DFT results

| Crystal | Space group | Case | Method | Remark | Result |
|---|---|---|---|---|---|
| Na3OCl | Pm-3m | electrons | HSE06+SOC | - | maximum power factor divided by relaxation time at 300 K 2.6 ×10¹⁰ W/(m K² s); maximum power factor divided by relaxation time at 600 K 7.1 ×10¹⁰ W/(m K² s); maximum power factor divided by relaxation time at 900 K 13 ×10¹⁰ W/(m K² s) |
| chalcopyrite silver indium disulfide | - | n-type carriers | r2SCAN+SOC | The undoped crystal's own electrons and holes change the coefficient by 10 μV/K or more up to 10¹⁸ per cm³ at 900 K, and the second set's often at heavier doping and lower temperature too. Those values hang on the gap, and on giving electrons and holes the same relaxation time. r2SCAN usually makes a gap too narrow. HSE06 gives these bands a gap of 1.48 eV | maximum power factor divided by relaxation time at 300 K 1.4 ×10¹⁰ W/(m K² s); maximum power factor divided by relaxation time at 600 K 3.9 ×10¹⁰ W/(m K² s); maximum power factor divided by relaxation time at 900 K 7.1 ×10¹⁰ W/(m K² s) |
| Na2SnGe2O6(OH)2 | P-1 | holes | HSE06+SOC | The holes are so heavy that they may hop rather than move in bands, which the calculation assumes | maximum power factor divided by relaxation time at 300 K 4.1 ×10¹⁰ W/(m K² s); maximum power factor divided by relaxation time at 600 K 4.2 ×10¹⁰ W/(m K² s); maximum power factor divided by relaxation time at 900 K 5.8 ×10¹⁰ W/(m K² s) |
| IrSbTe | P213 | n-type carriers | r2SCAN+SOC | The undoped crystal's own electrons and holes change the coefficient by 10 μV/K or more up to 10¹⁹ per cm³ at 900 K, and the second set's often at heavier doping and lower temperature too. Those values hang on the gap, and on giving electrons and holes the same relaxation time. r2SCAN usually makes a gap too narrow. HSE06 gives these bands a gap of 1.22 eV | (PF/τ)_max (300 K, abs(S) ≥ 100 μV/K) 3.7 ×10¹⁰ W/(m K² s) |
| calcium indium oxide (CaIn2O4) | Cmcm | n-type carriers | HSE06+SOC | - | maximum power factor divided by relaxation time at 300 K 2.1 ×10¹⁰ W/(m K² s); maximum power factor divided by relaxation time at 600 K 5.9 ×10¹⁰ W/(m K² s); maximum power factor divided by relaxation time at 900 K 11 ×10¹⁰ W/(m K² s) |
| beta-potassium silyl | - | p-type carriers | r2SCAN+SOC | - | maximum power factor divided by relaxation time at 300 K 14 ×10¹⁰ W/(m K² s); maximum power factor divided by relaxation time at 600 K 26 ×10¹⁰ W/(m K² s); maximum power factor divided by relaxation time at 900 K 34 ×10¹⁰ W/(m K² s) |
| HfPtGe | Pnma | p-type carriers | r2SCAN+SOC | The undoped crystal's own electrons and holes change the coefficient by 10 μV/K or more up to 10²⁰ per cm³ at 300 K, up to 10²¹ at 600 K and up to 10²¹ at 900 K, and the second set's often at heavier doping and lower temperature too. Those values, of which some even have their sign reversed, hang on the overlap, and on giving electrons and holes the same relaxation time. HSE06 gives these bands no gap | maximum power factor divided by relaxation time at 300 K 13 ×10¹⁰ W/(m K² s); maximum power factor divided by relaxation time at 600 K 20 ×10¹⁰ W/(m K² s); maximum power factor divided by relaxation time at 900 K 17 ×10¹⁰ W/(m K² s) |
| Ca6ZrS8 | Fm-3m | holes | r2SCAN+SOC | - | (PF/τ)_max (300 K, abs(S) ≥ 100 μV/K) 9.8 ×10¹⁰ W/(m K² s) |
| Ge3Se2S | C2/m | p-type carriers | r2SCAN+SOC | The undoped crystal's own electrons and holes change the coefficient by 10 μV/K or more up to 10¹⁸ per cm³ at 300 K, up to 10¹⁹ at 600 K and up to 10¹⁹ at 900 K, and the second set's often at heavier doping and lower temperature too. Those values hang on the overlap, and on giving electrons and holes the same relaxation time. r2SCAN can close a real gap. HSE06 gives these bands a gap of 0.15 eV | maximum power factor divided by relaxation time at 300 K 6.0 ×10¹⁰ W/(m K² s); maximum power factor divided by relaxation time at 600 K 30 ×10¹⁰ W/(m K² s); maximum power factor divided by relaxation time at 900 K 71 ×10¹⁰ W/(m K² s) |
| AgCuIn2Sn2S8 | Imm2 | n-type carriers | HSE06+SOC | - | maximum power factor divided by relaxation time at 300 K 3.7 ×10¹⁰ W/(m K² s); maximum power factor divided by relaxation time at 600 K 12 ×10¹⁰ W/(m K² s); maximum power factor divided by relaxation time at 900 K 23 ×10¹⁰ W/(m K² s) |
| Ba5OSe4 | I4 | electrons | r2SCAN+SOC | - | maximum power factor divided by relaxation time at 300 K 10 ×10¹⁰ W/(m K² s); maximum power factor divided by relaxation time at 600 K 24 ×10¹⁰ W/(m K² s); maximum power factor divided by relaxation time at 900 K 38 ×10¹⁰ W/(m K² s) |
| silver fluoborate (AgBF4) | Pnma | p-type carriers | r2SCAN+SOC | The holes are so heavy that they may hop rather than move in bands, which the calculation assumes | maximum power factor divided by relaxation time at 300 K 6.5 ×10¹⁰ W/(m K² s); maximum power factor divided by relaxation time at 600 K 5.1 ×10¹⁰ W/(m K² s); maximum power factor divided by relaxation time at 900 K 3.9 ×10¹⁰ W/(m K² s) |